First-principles data

Within r²SCAN, orthorhombic HfScGe4 [Amm2, no. 38] is found to have a formation energy from the elements of -0.54 eV atom⁻¹.
MgScCu2 [P4/mmm] was studied in GGA-PBEsol, where its formation energy from the elements equals -0.17 eV atom⁻¹.
Within r²SCAN+U, orthorhombic MnLa2SrO6 [Pmmn, no. 59] is found to have a formation energy from the elements of -3.10 eV atom⁻¹.
Within r²SCAN, rhombohedral Th3GeO4 [R-3m, no. 166] is found to have a formation energy from the elements of -3.28 eV atom⁻¹.
Within LDA, hexagonal Ni5Cd [P-62m, no. 189] (remark: doubtful: it includes the strain energy of another functional's geometry) is found to have a formation energy from the elements of 0.10 eV atom⁻¹.
Within GGA-PBEsol, orthorhombic Al2In2PSb3 [Pmm2, no. 25] is found to have a formation energy from the elements of -0.13 eV atom⁻¹.
Within r²SCAN+U, RbVF3 [P63cm] is found to have a formation energy from the elements of -2.99 eV atom⁻¹.
Within WC, tetragonal Li7O2Cl3 [I4/mmm, no. 139] is found to have a formation energy from the elements of -1.93 eV atom⁻¹.
cubic SrNaSb [F-43m, no. 216] was studied in r²SCAN, where its formation energy from the elements equals -0.98 eV atom⁻¹.
Within r²SCAN, monoclinic CuRuLa4 [C2/c, no. 15] is found to have a formation energy from the elements of -0.16 eV atom⁻¹.
Within r²SCAN, hexagonal Al3Pd2Sc [P6/mmm, no. 191] is found to have a formation energy from the elements of -0.81 eV atom⁻¹.
Within r²SCANh, MgCu2-type Zn2Zr is found to have a formation energy from the elements of -0.38 eV atom⁻¹. Experimentally, it has a formation enthalpy of -148 kJ/mol (298 K).
Within vdW-DF2, PdNiSn [P4/nmm] is found to have a formation energy from the elements of -0.19 eV atom⁻¹.
GaAl3As4 [P-43m] was studied in r²SCAN, where its formation energy from the elements equals -0.58 eV atom⁻¹.
CsCaZrF7 [Cmcm] was studied in r²SCAN, where its formation energy from the elements equals -3.97 eV atom⁻¹.
orthorhombic GaCoGe [Pnma, no. 62] was studied in MACE-MPA-0 (machine-learned potential), where its formation energy from the elements equals -0.21 eV atom⁻¹.
monoclinic AgMg5Y4 [C2/m, no. 12] was studied in r²SCAN, where its formation energy from the elements equals -0.11 eV atom⁻¹.
monoclinic InScAg2S4 [P2/m, no. 10] was studied in r²SCAN+rVV10, where its formation energy from the elements equals -0.95 eV atom⁻¹.
ZrV2O5 [Pmc21] was studied in r²SCAN+U, where its formation energy from the elements equals -2.90 eV atom⁻¹.
Within r²SCAN+rVV10, monoclinic Y2Se3 [C2/m, no. 12] is found to have a formation energy from the elements of -2.19 eV atom⁻¹.
Within HSE06+D3, orthorhombic OsB2 [Pmmn, no. 59] is found to have a formation energy from the elements of -0.28 eV atom⁻¹.
Within r²SCAN, YGe3 [Cmcm] is found to have a formation energy from the elements of -0.48 eV atom⁻¹.
Within r²SCAN, tetragonal Ru2Sc2La2BaAs2O5 [I4/mmm, no. 139] is found to have a formation energy from the elements of -2.66 eV atom⁻¹.
Within r²SCAN+rVV10, BaAs [P-62m] is found to have a formation energy from the elements of -1.30 eV atom⁻¹.